{"formula": "MgPtSn", "sg": "No. 216", "xc": "the relaxation of a second structure type (r2SCAN)", "calculated change of the functional's gap to the PbFCl-type form [eV]": 0.00, "change of volume to the PbFCl-type form [%]": -8.6}